Calculated properties

1. alpha-nickel molybdate: r2SCAN+U hole effective mass along the c axis 1.2 m_0, effective mass of holes in the b direction 7.7 m_0, hole effective mass along a* 8.5 m_0